Calculations on LaBiSb4 (No. 11) with r²SCAN yield an E-modulus of 50 GPa.